| crystal | symmetry | theory | remark | Pugh's ratio B/G | speed of sound (longitudinal) [km s⁻¹] | shear wave velocity [km s⁻¹] | Debye-averaged speed of sound [km s⁻¹] | Debye characteristic temperature [K] | amorphous limit of the lattice thermal conductivity [W/(m·K)] |
|---|---|---|---|---|---|---|---|---|---|
| Ca4PdPt2Ag | R-3m | r²SCAN | metallic, and in good metals electrons carry most of the heat | 2.30 | 3.76 | 1.97 | 2.20 | 235 | 0.55 |
| Ca3IrO6 | P2_1/c | r²SCAN | - | 2.09 | 6.32 | 3.42 | 3.81 | 486 | 1.3 |
| KNaNbOF5 | P4/nmm | r²SCAN | - | 2.63 | 4.21 | 2.11 | 2.37 | 277 | 0.72 |
| Sc5ZrNi6 | Cmmm | r²SCAN | metallic, and in good metals electrons carry most of the heat | 2.45 | 5.62 | 2.89 | 3.24 | 385 | 1.0 |
| Ti2W2Mn | I4/mmm | r²SCAN | metallic, and in good metals electrons carry most of the heat | 2.04 | 4.78 | 2.60 | 2.90 | 346 | 0.89 |
| BaSrSiSe4 | P2_1/m | r2SCAN+rVV10 | - | 2.17 | 3.47 | 1.86 | 2.07 | 201 | 0.42 |
| Li2CuP | P6_3/mmc | r²SCAN | metallic, and in good metals electrons carry most of the heat | 1.30 | 6.23 | 3.84 | 4.24 | 532 | 1.4 |
| TbNi2P2 | I4/mmm | r²SCAN | metallic, and in good metals electrons carry most of the heat | 1.70 | 5.91 | 3.40 | 3.77 | 466 | 1.2 |